1. Rb3KNa2Li2Te4 in Fmm2: SCAN (remark: doubtful: it includes the strain energy of another functional's geometry) energy of mixing from K2NaLiTe2 and Rb2NaLiTe2 in the P-4m2 structure 2.081 meV/atom